DFT results

When IrMn in P4/mmm is calculated with DFT-LDA, the cell volume V is 24.37 Å³ and the number of formula units Z is 1. When TiAl2Ru3 in P4/mmm is calculated with MACE-MPA-0 (machine-learned potential), the cell volume V is 83.54 Å³ and the number of formula units Z is 1. When La5AgS8 in I-4 is calculated with r²SCAN, the cell volume V (28 atoms) is 666.1 Å³. When InSb3Se6 in R3m is calculated with PBE+D3(BJ), the volume of the unit cell (hexagonal axes) is 777.8 Å³, the number of atoms in the cell is 30 and the volume per atom is 25.93 Å³.